Calculated properties

Ta3W (P4/mmm) by PET-OMAD-S (machine-learned potential) => shear modulus (Hill average) 29.53 GPa, Young's modulus (Hill average) 84.42 GPa, elastic constant C11 240.9 GPa, elastic constant C12 172.2 GPa, elastic constant C13 183.0 GPa, elastic constant C33 232.4 GPa
Mg2HfTiRh4 (P4/mmm) by DFT-r2SCAN => interband ε2 (0.5 eV) 90, interband ε2 (0.75 eV) 72, interband ε2 (1 eV) 55, interband ε2 (1.25 eV) 35, interband ε2 (1.5 eV) 25, interband ε2 (2 eV) 10
orthorhombic rubidium difluoroiodate (#29) by DFT-r2SCAN (remark: signs depend on the cell's orientation) => Pockels coefficient (r33) 5.50 pm/V, Pockels coefficient (r42) 1.48 pm/V, Pockels coefficient (r13) 0.61 pm/V, Pockels coefficient (r23) 0.59 pm/V, Pockels coefficient (r51) 0.37 pm/V
tetragonal Ag1 Hg2 In1 S4 (#121), mobile holes (h⁺) by r²SCAN+SOC (remark: The undoped crystal's own electrons and holes change the coefficient by 10 μV/K or more up to 10¹⁹ per cm³ at 600 K and up to 10²⁰ at 900 K, and the second set's often at heavier doping and lower temperature too. Those values, of which some even have their sign reversed, hang on the gap, and on giving electrons and holes the same relaxation time. r2SCAN usually makes a gap too narrow. HSE06 gives these bands a gap of 0.90 eV) => highest power factor over relaxation time (300 K) 12 ×10¹⁰ W/(m K² s), highest power factor over relaxation time (600 K) 34 ×10¹⁰ W/(m K² s), highest power factor over relaxation time (900 K) 55 ×10¹⁰ W/(m K² s)
tetragonal Mn12 Nb1 (#119) by DFT-r2SCAN => calculated band gap 0.00 eV
Fm-3m PbTe(100) on Cmc21 Rb2S3(110) by r²SCAN+rVV10 with HSE06 band edges => valence offset (film less substrate) 0.37 eV
orthorhombic Cs1 Cu1 Se4 Sm2 (#63), at 300 K by r²SCAN+rVV10 => median free path (heat carriers) 35 nm, median speed (heat carriers) 1.8 km/s, median lifetime (heat carriers) 17 ps
cubic Fe4 Mg1 Ta1 (#216) by DFT-r2SCAN => absorption of a small sphere in water (400 to 700 nm) 13 μm²/μm³, absorption of a small sphere in water (700 to 1350 nm) 4.1 μm²/μm³
tetragonal Ca2 Rh4 Sn3 Zn1 (#115) by DFT-r2SCAN => reflectance (450 nm) 52 %, reflectance (550 nm) 58 %, reflectance (633 nm) 60 %, reflectance (650 nm) 61 %
tetragonal Au4 Sc1 Ti1 (#123) by DFT-r2SCAN => magnetic moment 0.00 μB/atom
Mg2Pd2Tl (P4/mbm) by a learned potential, on a structure that the potential relaxed and DFT didn't => volume by a learned potential, on a structure that it relaxed and DFT didn't 17.60 Å³ per atom, formation energy by a learned potential, on a structure that it relaxed and DFT didn't -0.534 eV per atom, energy above rivals by a learned potential, on a structure that it relaxed and DFT didn't 76 meV per atom
monoclinic Po1 S2 Sn6 Te3 (#12), +1.5% uniaxial strain along [010] by DFT-PBEsol => reflectance at 589 nm 72.36 %, refractive index at 589 nm 3.554, extinction coefficient at 589 nm 5.540, refractive index at 193 nm 1.268, extinction coefficient at 193 nm 1.940